Computed values

We ran DFT (PBEsol) on nickel telluride (NiTe$_{2}$) (space group Pa$\bar{3}$, #205) (remark: doubtful: the k-mesh, or the interpolation on it, may be too coarse) and found that its mean linear thermal expansion coefficient at 300 K is 13.51 10⁻⁶/K and its mean Grüneisen parameter at 300 K is 1.954.

Measurements on O2Si (P3221) find a linear thermal expansion coefficient of 13.2 10⁻⁶/K (quartz, polycrystal, 293 to 573 K) and a linear thermal expansion coefficient of 14 10⁻⁶/K (low quartz, along c, 273 to 833 K). We ran r2SCAN meta-GGA on alpha-quartz O$_{2}$Si (remark: doubtful: two programs disagree under PBEsol) and found that its mean linear thermal expansion coefficient at 300 K is 10.94 10⁻⁶/K and its thermal expansion coefficient along the c axis at 300 K is 7.917 10⁻⁶/K.